At the r²SCAN + spin-orbit coupling level, electrons in the conduction band of CsBaPS4 (Pnma) shows a thermopower at 900 K for a doping level of 1e+18 cm⁻³ of -592 μV/K, a thermopower at 900 K for a doping level of 1e+19 cm⁻³ of -395 μV/K, a thermopower at 900 K for a doping level of 1e+20 cm⁻³ of -206 μV/K and a thermopower at 900 K for a doping level of 1e+21 cm⁻³ of -72 μV/K.
At the r²SCAN + spin-orbit coupling level, electrons in the conduction band of BaAgAuGeSe4 (C2) (remark: The undoped crystal's own electrons and holes change the coefficient by 10 μV/K or more up to 10¹⁸ per cm³ at 600 K and up to 10¹⁹ at 900 K, and the second set's often at heavier doping and lower temperature too. Those values hang on the gap, and on giving electrons and holes the same relaxation time. r2SCAN usually makes a gap too narrow. HSE06 gives these bands a gap of 0.81 eV) shows a thermopower at 900 K for a doping level of 1e+18 cm⁻³ of -4 μV/K, a thermopower at 900 K for a doping level of 1e+19 cm⁻³ of -245 μV/K, a thermopower at 900 K for a doping level of 1e+20 cm⁻³ of -207 μV/K and a thermopower at 900 K for a doping level of 1e+21 cm⁻³ of -93 μV/K.
At the r²SCAN + spin-orbit coupling level, electrons in the conduction band of Gd2S3-type Sc2O3 shows a thermopower at 900 K for a doping level of 1e+18 cm⁻³ of -617 μV/K, a thermopower at 900 K for a doping level of 1e+19 cm⁻³ of -420 μV/K, a thermopower at 900 K for a doping level of 1e+20 cm⁻³ of -228 μV/K and a thermopower at 900 K for a doping level of 1e+21 cm⁻³ of -77 μV/K.
At the HSE06 + spin-orbit coupling level, electrons in the conduction band of Ga4GeSb2Te (I-42m) shows a thermopower at 900 K for a doping level of 1e+18 cm⁻³ of -470 μV/K, a thermopower at 900 K for a doping level of 1e+19 cm⁻³ of -320 μV/K and a thermopower at 900 K for a doping level of 1e+20 cm⁻³ of -162 μV/K.
At the HSE06 + spin-orbit coupling level, holes in C6H6AgBF4N4 (Pc) shows a thermopower at 900 K for a doping level of 1e+18 cm⁻³ of 723 μV/K, a thermopower at 900 K for a doping level of 1e+19 cm⁻³ of 524 μV/K, a thermopower at 900 K for a doping level of 1e+20 cm⁻³ of 327 μV/K and a thermopower at 900 K for a doping level of 1e+21 cm⁻³ of 137 μV/K.
According to HSE06 + spin-orbit coupling, electrons in BaIn (Cmcm) has a thermopower at 900 K for a doping level of 1e+18 cm⁻³ of -10 μV/K, a thermopower at 900 K for a doping level of 1e+19 cm⁻³ of -10 μV/K, a thermopower at 900 K for a doping level of 1e+20 cm⁻³ of -11 μV/K and a thermopower at 900 K for a doping level of 1e+21 cm⁻³ of -28 μV/K.
According to r²SCAN + spin-orbit coupling, holes in the valence band of SrCd2As2 (P-3m1) (remark: The undoped crystal's own electrons and holes change the coefficient by 10 μV/K or more up to 10¹⁸ per cm³ at 900 K, and the second set's often at heavier doping and lower temperature too. Those values hang on the gap, and on giving electrons and holes the same relaxation time. r2SCAN usually makes a gap too narrow. HSE06 gives these bands a gap of 0.84 eV) has a thermopower at 900 K for a doping level of 1e+18 cm⁻³ of 245 μV/K, a thermopower at 900 K for a doping level of 1e+19 cm⁻³ of 404 μV/K, a thermopower at 900 K for a doping level of 1e+20 cm⁻³ of 229 μV/K and a thermopower at 900 K for a doping level of 1e+21 cm⁻³ of 97 μV/K.
At the HSE06 + spin-orbit coupling level, holes in the valence band of BiGa2OF7 (Imm2) shows a thermopower at 900 K for a doping level of 1e+18 cm⁻³ of 809 μV/K, a thermopower at 900 K for a doping level of 1e+19 cm⁻³ of 610 μV/K, a thermopower at 900 K for a doping level of 1e+20 cm⁻³ of 412 μV/K and a thermopower at 900 K for a doping level of 1e+21 cm⁻³ of 211 μV/K.